DFT results

Calculations on Cu2AuCl3 in P-3m1 with PBEsol yield a unit-cell volume of 102.6 Å³ and a number of atoms in the cell of 6.